First-principles data

## orthorhombic cobalt palladium silicide CoPd11Si6 [Amm2, #38], double counting: fixed, bands: pbesol, kelvin: 600
PBEsol+DMFT at 600 K with a fixed double counting results
DMFT magnetic-ion character of the band-edge states (lesser of the two edge values, 0 if there is no gap or a broad band defines it): 0.00 %

## K2OsI2Cl4 [C2/m]
HSE06 hybrid DFT results
computed direct gap Eg^dir: 1.53 eV

## hexagonal lanthanum ruthenium silicide La2Ru12Si7 [P-6, #174]
r2SCAN meta-GGA results
ωp: 2.02 eV
root-mean-square Fermi velocity: 1.67 ×10⁵ m/s
interconnect figure of merit ρλ: 22.2 ×10⁻¹⁶ Ω m²
ħω_p,min: 1.37 eV
ħω_p (max): 2.91 eV
ρλ product along the best axis: 11.6 ×10⁻¹⁶ Ω m²

## amorphous Nb0.8Si0.2O2.4 on 4H-SiC
dielectric-dependent PBE0 results
remark: a learned potential made the glass
computed insulator bandgap Eg: 5.695 eV